Simulation summary

Task: estimate the HSE06+D3(BJ) result for ordered Si0.25Ge0.75TeI in P1, triclinic (remark: doubtful: it includes the strain energy of another functional's geometry).
Answer: energy of mixing ΔE_mix (reference states: SiTeI and GeTeI, both in space group C2/m) 0.980 meV/atom